{"compound": "AgZn₃(CO₃)₄", "space_group": "C2", "method": "r²SCAN and HSE06", "remark": "signs depend on the cell's orientation", "piezoelectric constant d34 [pC/N]": 5.1, "piezoelectric constant d36 [pC/N]": -1.2}
{"compound": "CaZrP₂", "space_group": "R3̄m", "method": "HSE06 hybrid DFT", "D(E) averaged from about 0.2 eV below to about 0.2 eV above EF [states/eV per atom]": 0.082}
{"compound": "YNi₂Si", "space_group": "Pnma", "system": "isolated Ga impurity", "method": "r2SCAN meta-GGA", "remark": "it replaces Si", "enthalpy of dissolution per solute atom at saturation [eV]": 0.07, "misfit volume ΔV [Å³ per solute atom]": 3.2}
{"compound": "Mg₇Zn₂In₂", "space_group": "C2/m", "method": "r2SCAN meta-GGA", "mean net atomic charge of Mg from Bader analysis [e]": 1.24, "mean net atomic charge of Zn from Bader analysis [e]": -2.85, "mean net atomic charge of In from Bader analysis [e]": -1.51}
{"compound": "Y2GaGe", "space_group": "P21/m", "method": "r2SCAN meta-GGA", "elongation ratio of the Wulff shape": 1.11, "particle flatness (Wulff model)": 1.11, "surface energy weighted by Wulff facet area fractions [J m⁻²]": 1.08, "energy of formation for a particle 5 nanometres in size [eV atom⁻¹]": -0.696, "sphericity (Wulff construction)": 0.87}
{"compound": "Mg2NiSi2", "space_group": "C2/m", "method": "r2SCAN meta-GGA", "elastic modulus c46 [GPa]": 11.9}
{"compound": "Ba2Sr4As3F2", "space_group": "I4/mmm", "method": "r²SCAN+rVV10", "density of states at the Fermi level [per eV per atom]": 0.25}
{"compound": "Ni3TeSe", "space_group": "P21/m", "method": "r2SCAN meta-GGA", "Ni 3d partial density of states at the Fermi level per eV per Ni atom": 0.66, "Te 5s partial density of states at the Fermi level per eV per Te atom": 0.022, "Te 5p partial density of states at the Fermi level per eV per Te atom": 0.45, "Se 4p partial density of states at the Fermi level per eV per Se atom": 0.35}